Calculations on FeTa2S6 (No. 8) with r2SCAN and r2SCAN+rVV10 yield a highest polar longitudinal frequency of 414 cm-1.

Calculations on a KRuO3(010) slab (No. 14) (8.2-Å-thick slab) with BEEF-vdW (remark: doubtful: the cells may be in different spin or electronic states, so their differences needn't come from the stated change) yield a net moment of 0.07 μB per atom.

With r²SCAN, we obtain for zircon-type hafnium silicate (at a temperature of 600 K) a median free path (heat carriers) of 34 nm, a median speed (heat carriers) of 3.6 km/s and a median lifetime (heat carriers) of 9.6 ps.

With r2SCAN with HSE06 band edges, we obtain for a silicon-site vacancy in high-pressure clinoenstatite (magnesium metasilicate) (No. 15) a unpaired electrons (charge -4) of 0.00.

With r2SCAN with spin–orbit coupling, we obtain for conduction electrons in Cu2ZrSeS2 (No. 12) (remark: The undoped crystal's own electrons and holes change the coefficient by 10 μV/K or more up to 10¹⁸ per cm³ at 600 K and up to 10¹⁹ at 900 K, and the second set's often at heavier doping and lower temperature too. Those values hang on the gap, and on giving electrons and holes the same relaxation time. r2SCAN usually makes a gap too narrow. HSE06 gives these bands a gap of 1.23 eV) a highest power factor over relaxation time (with a coefficient of at least 100 microvolt per K, 300 K) of 6.8 ×10¹⁰ W/(m K² s).

Calculations on RbTmHgTe3 (Cmcm) with r2SCAN+rVV10 yield a nearest neighbours (Hg–Te) of 2.78 Å, a nearest neighbours (Tm–Te) of 3.07 Å and a nearest neighbours (Rb–Te) of 3.68 Å.

With r²SCAN, we obtain for TaVGaC (No. 164) a bulk modulus of 195 GPa.

With r2SCAN+rVV10, we obtain for ordered Cs0.5Rb0.375Na0.125Br (No. 166) a hole mass (in the ab plane) of 4.1 m_e and a hole mass (along c) of 4.3 m_e.